{"formula": "YAl2N3 (yttrium aluminum nitride)", "sg": "Cmc2_1, no. 36", "xc": "HSE06 hybrid DFT", "lattice thermal conductivity along a at 300 K by the Boltzmann equation in HSE06 [W/(m K)]": 16.09, "lattice thermal conductivity along b at 300 K by the Boltzmann equation in HSE06 [W/(m K)]": 18.31, "lattice thermal conductivity along c at 300 K by the Boltzmann equation in HSE06 [W/(m K)]": 21.97, "free path beyond which half of the heat is carried at 300 K by the Boltzmann equation in HSE06 [nm]": 151.9, "mean lattice thermal conductivity with one isotope of each element at 300 K by the Boltzmann equation in HSE06 [W/(m K)]": 18.80, "share of the heat-carrying phonons' scattering that is by four-phonon collisions at 300 K by the Boltzmann equation in HSE06 [%]": 5.2}
{"formula": "Sr3Ga3Ge2TaO14", "sg": "P321, no. 150", "xc": "HSE06 hybrid DFT", "lattice thermal conductivity along a at 300 K by the Boltzmann equation in HSE06 [W/(m K)]": 1.30, "lattice thermal conductivity along b at 300 K by the Boltzmann equation in HSE06 [W/(m K)]": 1.30, "lattice thermal conductivity along c at 300 K by the Boltzmann equation in HSE06 [W/(m K)]": 1.93, "free path beyond which half of the heat is carried at 300 K by the Boltzmann equation in HSE06 [nm]": 8.9, "mean lattice thermal conductivity with one isotope of each element at 300 K by the Boltzmann equation in HSE06 [W/(m K)]": 1.52, "share of the heat-carrying phonons' scattering that is by four-phonon collisions at 300 K by the Boltzmann equation in HSE06 [%]": 19.4}
{"formula": "Na4SnO4", "sg": "P-1", "xc": "HSE06 hybrid DFT", "lattice thermal conductivity along a at 300 K by the Boltzmann equation in HSE06 [W/(m K)]": 2.88, "lattice thermal conductivity along b at 300 K by the Boltzmann equation in HSE06 [W/(m K)]": 2.86, "lattice thermal conductivity along c at 300 K by the Boltzmann equation in HSE06 [W/(m K)]": 2.78, "free path beyond which half of the heat is carried at 300 K by the Boltzmann equation in HSE06 [nm]": 19.5, "mean lattice thermal conductivity with one isotope of each element at 300 K by the Boltzmann equation in HSE06 [W/(m K)]": 2.88, "share of the heat-carrying phonons' scattering that is by four-phonon collisions at 300 K by the Boltzmann equation in HSE06 [%]": 9.0}
{"formula": "MnO2 (manganese oxide)", "sg": "I4/m, no. 87", "xc": "HSE06 hybrid DFT", "remark": "without scattering by spins", "lattice thermal conductivity along a at 300 K by the Boltzmann equation in HSE06 [W/(m K)]": 37.36, "lattice thermal conductivity along b at 300 K by the Boltzmann equation in HSE06 [W/(m K)]": 37.36, "lattice thermal conductivity along c at 300 K by the Boltzmann equation in HSE06 [W/(m K)]": 108.29, "mean lattice thermal conductivity with one isotope of each element at 300 K by the Boltzmann equation in HSE06 [W/(m K)]": 61.08, "lattice thermal conductivity in its best direction at 300 K by the Boltzmann equation in HSE06 [W/(m K)]": 108.29, "expt.": "thermal conductivity 0.65 W/(m K) (α, 300 K, n-type, hydrothermally synthesized sample)"}